Q: What does r2SCAN give for RbBe2PH2 (Cmcm)?
A: The r2SCAN band gap without spin-orbit coupling is 2.86 eV.

Task: estimate the r²SCAN+SOC result for conduction electrons in BeCdSi2As4 (I-4).
Answer: absolute Seebeck coefficient S(T = 300 K) at doping level N = 1e+18 cm⁻³ -501 μV K⁻¹, absolute Seebeck coefficient S(T = 300 K) at doping level N = 1e+19 cm⁻³ -310 μV K⁻¹, absolute Seebeck coefficient S(T = 300 K) at doping level N = 1e+20 cm⁻³ -146 μV K⁻¹ and absolute Seebeck coefficient S(T = 300 K) at doping level N = 1e+21 cm⁻³ -55 μV K⁻¹

Task: estimate the r²SCAN+rVV10 result for Ba3B2S6 (C2/m).
Answer: CBM effective mass 0.94 m0

Q: What does r²SCAN+rVV10 give for C12H8CoCuN8O4 (C2/c)?
A: The effective valence band density of states (300 K) is 1.2e+21 per cm³, the energy separation to the next valence band of the same spin is 0.00 eV and the absolute energy difference between the majority- and minority-spin VBMs is 0.17 eV.